DFT results

Ta3Ru3AgAl intermetallic (Pmm2, no. 25), lattice parameters set to Mo3Ru3AgAl values
functional: PBEsol+DMFT
γel: 16.376 mJ/(mol K²)

VW3 intermetallic (P4/mmm, no. 123)
functional: PBEsol+DMFT
γel: 3.852 mJ/(mol K²)

VReSe4 (vanadium rhenium selenide) (Cm, no. 8)
functional: PBEsol+DMFT
γel: 4.110 mJ/(mol K²)

VPt4 intermetallic (I4/m, no. 87)
functional: PBEsol+DMFT
γel: 17.880 mJ/(mol K²)

Mn6O (P-31m), -0.75% uniaxial strain along [11-20]
functional: PBEsol+DMFT
γel: 36.288 mJ/(mol K²)

Co2Ni (P-3m1)
functional: PBEsol+DMFT
γel: 43.05 mJ/(mol K²)

CrRhPt4 intermetallic (Cm, no. 8)
functional: PBEsol+DMFT
γel: 45.624 mJ/(mol K²)

Ir12Co2Ni intermetallic (I4/m, no. 87)
functional: PBEsol+DMFT
γel: 61.85 mJ/(mol K²)

CrPt2 intermetallic (Immm, no. 71)
functional: PBEsol+DMFT
remark: not the ground state
γel: 13.590 mJ/(mol K²)

Hf4Fe intermetallic (I4/m, no. 87), under an applied pressure of 6 GPa
functional: PBEsol+DMFT
γel: 16.595 mJ/(mol K²)

Mn2Fe3Ni2 (I4mm)
functional: PBEsol+DMFT
γel: 67.116 mJ/(mol K²)

TiTa2C2 (titanium tantalum carbide) (Immm, no. 71), lattice parameters set to HfTa2C2 values
functional: PBEsol+DMFT
γel: 4.420 mJ/(mol K²)